Crystal & Space group & Functional & Result \\
\hline
barium lanthanum gold oxide Ba$_2$LaAu$_3$O$_7$ & Pmmm, No. 47 & PBEsol & cell volume V 208.2 Å³; number of atoms in the cell 13 \\
barium strontium tin oxide BaSrSnO$_4$ & C2/m, No. 12 & r2SCAN & unit cell volume 438.8 Å³; number of atoms in the cell 28; volume per atom 15.67 Å³ \\
Y4Mg3Bi & R-3m & r2SCAN & volume of the unit cell (hexagonal axes) 659.5 Å³; number of atoms in the cell 24 \\
MnNi7 & Fm-3m & r2SCAN & unit cell volume 346.6 Å³; number of atoms in the cell 32 \\